Simulation summary

[DFT-r2SCAN] InAu4Sb [Cm]: energy above hull = 47 meV/atom, cohesive energy = 3.17 eV/atom, states at Fermi level = 0.26 per eV per atom, unenhanced Sommerfeld coefficient = 3.66 mJ/(mol K²), density = 12.82 g/cm³, formation energy with spin-orbit coupling = -0.064 eV/atom
[r2SCAN+rVV10] AgTeCl6 [C2/m]: energy above hull = 54 meV/atom, cohesive energy = 2.36 eV/atom, states at Fermi level = 0.36 per eV per atom, unenhanced Sommerfeld coefficient = 6.72 mJ/(mol K²), density = 3.62 g/cm³, formation energy with spin-orbit coupling = -0.657 eV/atom
[DFT-r2SCAN] Au5Pd6Ta [Cmmm]: energy above hull = 0.0 meV/atom, cohesive energy = 4.40 eV/atom, states at Fermi level = 0.28 per eV per atom, unenhanced Sommerfeld coefficient = 8.0 mJ/(mol K²), density = 15.54 g/cm³, formation energy with spin-orbit coupling = -0.267 eV/atom
[DFT-r2SCAN] Cu2LuLiAs2 [P-3m1]: energy above hull = 28 meV/atom, cohesive energy = 3.99 eV/atom, states at Fermi level = 0.04 per eV per atom, unenhanced Sommerfeld coefficient = 0.60 mJ/(mol K²), density = 7.97 g/cm³